Computed values

r2SCAN meta-GGA gives LiLa₂RuO₆ (P2₁/c) (ε_[100] = +2%, uniaxial) a maximum distance from Ru to its first-shell neighbors of 1.962 Å and a mean transverse normal strain of -0.686 %.